DFT results

Formula, Symmetry, Case, Theory, Lattice constant a [Å], Cell parameter along the c axis [Å], Density ρ [g/cm3], avg. NN distance rNN [Å], min. Se–1NN distance [Å], Longest Se–neighbour distance in the first coordination sphere [Å]
Hf₄Se₇Te, "P3m1, trigonal", -1.5% (0001) biaxial strain, r2SCAN+D3(BJ), 3.718, 25.33, 7.636, 2.672, 2.634, 2.662